DFT results

Q: What does r2SCAN+U+rVV10 give for Tl3MnBr6 (space group P-1, triclinic)?
A: The calculated band-gap energy is 0.2 eV.

Q: What does HSE06 on a learned potential's paths give for Sr hopping between interstitial positions in n = 2 Ruddlesden–Popper Sr3Ti2O7 (ion charge: 2, path: the easiest)?
A: The migration energy barrier is 1.19 eV.

Task: estimate the r2SCAN+rVV10 shifted to the HSE06 gap result for Tl2HfI6 (space group R-3, rhombohedral).
Answer: RI at 589 nm (polarization ⊥ c) 2.58 and refractive index along the c axis at 589 nm 2.45

Task: estimate the r²SCAN result for PtCu5Au2 (space group I4/mmm, tetragonal).
Answer: platinum 5d occupation number per atom 9.3, barycentre of the filled part of the Pt 5d band referenced to the Fermi energy -3.25 eV, copper 3d occupation number per atom 9.8, barycentre of the filled part of the Cu 3d band referenced to the Fermi energy -2.61 eV, gold 5d occupation number per atom 9.7 and barycentre of the filled part of the Au 5d band referenced to the Fermi energy -5.00 eV

Q: What does r2SCAN+rVV10 with HSE06 band edges give for V(Ba) in Ba3S4I2 (space group C2/c, monoclinic) (site 4e at 0 0.18 0.25) (remark: further charges may be stable)?
A: The transition level ε(+/0) measured from the VBM is 0.37 eV, the transition level ε(+/0) measured down from the CBM is 2.88 eV, the transition level ε(0/−) measured from the VBM is 0.75 eV, the transition level ε(0/−) measured down from the CBM is 2.51 eV, the transition level ε(−/2−) measured from the VBM is 1.20 eV and the transition level ε(−/2−) measured down from the CBM is 2.05 eV.

Q: What does PET-MAD-S 1.6 (machine-learned potential) give for Zn(Al) (3-fold site) in PdAl3 (space group P2_1/m, monoclinic) (1 in 36) (remark: doubtful)?
A: The energy of substitution is 0.0 eV.

Q: What does r2SCAN+rVV10 give for SiO(SO3) (space group P2_1/c, monoclinic)?
A: The crystallographic density D_x is 2.54 g/cm³ and the cohesive energy (E_coh) is 5.17 eV/atom.

Q: What does r2SCAN+rVV10 give for C10H10Br2CdN2S2 (space group Fdd2, orthorhombic)?
A: The energy spacing of the two uppermost valence bands is 0.00 eV.

Q: What does r²SCAN give for Pr3NiGa10 (space group Pmmm, orthorhombic)?
A: The interband part of Im ε(ω) at a photon energy of 3 eV is 22 and the interband part of Im ε(ω) at a photon energy of 5 eV is 9.2.

Task: estimate the r2SCAN+U result for Y2MnPdO6 (space group P21/c) (at 600 K).
Answer: a-axis phonon thermal conductivity κ_ph 2.4 W m-1 K-1, lattice thermal conductivity along the b axis 2.8 W m-1 K-1 and κ_ph ∥ c 2.2 W m-1 K-1

Q: What does r2SCAN with HSE06 band edges give for As(Ge) in Sr3Al3Ge2SbO14 (space group P321, trigonal) (in the growth that favours it most)?
A: The E_f(q = +1, E_F = E_VBM) is -2.83 eV, the E_f(q = 0, E_F = E_VBM) is 1.70 eV and the E_f(q = -1, E_F = E_VBM) is 5.33 eV.

Q: What does r2SCAN+rVV10 give for K6MgS4 (space group P63mc)?
A: The ab-plane hole mass is 15 m_0 and the hole eff. mass (c direction) is 2.4 m_0.

Q: What does r²SCAN give for MgRuZn (space group Imma, orthorhombic)?
A: The shortest Ru–Ru distance is 2.52 Å, the shortest Zn–Zn distance is 2.52 Å and the minimum magnesium–zinc bond distance d_min is 2.95 Å.

Q: What does r²SCAN give for zircon-type YbVO4 (at 300 K)?
A: The 50% thermal conductivity accumulation frequency is 65 cm^-1 and the 90% thermal conductivity accumulation frequency is 230 cm^-1.

Q: What does r2SCAN+rVV10 give for RbPdNp2Se4 (space group Cmcm, orthorhombic)?
A: The DOS at the Fermi level (SOC included) is 0.41 per eV per atom.

Q: What does r2SCAN + spin-orbit coupling give for Cs3K2AuSb2 (space group R-3m, rhombohedral)?
A: The r2SCAN E_g w/ SOC is 1.40 eV.